Simulation summary

| Compound | Space group | Case | Method | Result |
|---|---|---|---|---|
| cubic perovskite CsTaO₃ | - | - | LDA | cell volume per atom 13.4 Å^3/atom |
| ordered Sn₀.₅Ge₀.₅O₂ | Cmmm | (010) face | r2SCAN | γ_surf 1.32 J/m2 |
| Fe2Co4Pd | R3m | - | EAM (force field) | cell volume per atom 12.0 Å^3/atom |
| HgAs | R3̄m | - | HSE06 | calculated band gap 0.49 eV |